Crystal & Space group & System & Theory & Result \\
\hline
Al6N5P & P31m & +2.4% biaxial strain in the (0001) plane & PBEsol & energy relative to the unstrained cell 14.85 meV/atom; mean in-plane stress, positive in tension 8.245 GPa \\
Ni$_2$CoFe$_4$ & Fmm2, orthorhombic & (001) in-plane biaxial strain of +2% & r2SCAN & volume 11.6 Å³/atom \\
CoAc$_3$O$_6$ & Cmc2$_1$, orthorhombic & - & r2SCAN+U & hole mass (along c) 3.9 m_e; hole mass (along b) 7.8 m_e; hole mass (along a) 19 m_e \\
9R-BaSiO$_3$ & - & at a temperature of 300 K & r2SCAN & lattice thermal conductivity (a) 3.4 W/(m K); lattice thermal conductivity (b) 3.4 W/(m K); lattice thermal conductivity (c) 5.8 W/(m K) \\
Cu$_4$Ni$_2$Y & I4/mmm, tetragonal & - & r2SCAN & states at the Fermi level per eV per atom of its element (Y 4d) 0.61; states at the Fermi level per eV per atom of its element (Ni 3d) 0.57; states at the Fermi level per eV per atom of its element (Cu 3d) 0.091 \\
TiSmCsS$_4$ & P2$_1$/m, monoclinic & - & r2SCAN+rVV10 & distance to the next valence band 0.08 eV \\
Sn$_2$Ga$_2$Ba & I4/mmm, tetragonal & - & r2SCAN & states at the Fermi level per eV per atom of its element (Ba 5d) 0.35; states at the Fermi level per eV per atom of its element (Ga 4s) 0.095; states at the Fermi level per eV per atom of its element (Ga 4p) 0.33; states at the Fermi level per eV per atom of its element (Sn 5s) 0.049; states at the Fermi level per eV per atom of its element (Sn 5p) 0.18 \\
Pt$_3$Y$_4$ & R$\bar{3}$, rhombohedral & - & r2SCAN & electrons per atom (filled shells, Y 4d) 2.0; band centre from the Fermi level (filled shells, Y 4d) -2.60 eV; electrons per atom (filled shells, Pt 5d) 9.0; band centre from the Fermi level (filled shells, Pt 5d) -3.60 eV \\